{"compound": "Li3TaMo2Os2Ir4", "space_group": "Immm", "method": "r2SCAN+rVV10", "volume of the conventional unit cell (24 atoms) [Å³]": 331.4, "volume per atom [Å³]": 13.81}
{"compound": "Hf₂ZrCo₄Ge₂Si₂", "space_group": "Immm", "method": "HSE06", "unit cell volume (Z = 2) [Å³]": 308.5}